{"compound": "RbMo₃O₉", "space_group": "C2", "system": "(001) surface plane", "method": "r2SCAN", "remark": "from the mean of two faces 0.6 eV apart; the crystal distorts in a learned potential", "depth of the valence band maximum below the vacuum level in semilocal DFT [eV]": 6.31, "surface semi-local DFT electron affinity (EA) [eV]": 4.74}
{"compound": "Y2Sc2C3", "space_group": "I213", "system": "(100) surface", "method": "r²SCAN+rVV10", "depth of the valence band maximum below the vacuum level in semilocal DFT [eV]": 2.89, "surface semi-local DFT electron affinity (EA) [eV]": 2.10}
{"compound": "Th₂FeNiSb₂", "space_group": "I-42d", "system": "(110) surface plane", "method": "r²SCAN+rVV10", "depth of the valence band maximum below the vacuum level in semilocal DFT [eV]": 3.63, "surface semi-local DFT electron affinity (EA) [eV]": 3.03}
{"compound": "HfTeSe₄", "space_group": "Cmc2₁", "system": "(010) surface plane", "method": "r²SCAN+rVV10", "depth of the valence band maximum below the vacuum level in semilocal DFT [eV]": 5.11, "surface semi-local DFT electron affinity (EA) [eV]": 4.60}
{"compound": "Ba₂BeSiO₂N₂", "space_group": "Pmna", "system": "(010) surface plane", "method": "r²SCAN+rVV10", "depth of the valence band maximum below the vacuum level in semilocal DFT [eV]": 3.57, "surface semi-local DFT electron affinity (EA) [eV]": -0.03}
{"compound": "ScIn3S6", "space_group": "R3", "system": "(11-20) surface, atoms: as cut", "method": "r²SCAN+rVV10", "depth of the valence band maximum below the vacuum level in semilocal DFT [eV]": 6.89, "surface semi-local DFT electron affinity (EA) [eV]": 4.99}
{"compound": "LiCuSe₂", "space_group": "P2₁/c", "system": "(001) surface plane", "method": "r²SCAN+rVV10", "depth of the valence band maximum below the vacuum level in semilocal DFT [eV]": 4.45, "surface semi-local DFT electron affinity (EA) [eV]": 3.83}
{"compound": "AlNbF₈", "space_group": "P-1", "system": "(001) surface plane", "method": "r²SCAN+rVV10", "depth of the valence band maximum below the vacuum level in semilocal DFT [eV]": 10.45, "surface semi-local DFT electron affinity (EA) [eV]": 4.65}